First-principles data

MnB2 in P6/mmm / MS0 / unit cell volume (Z = 1) 23.22 Å³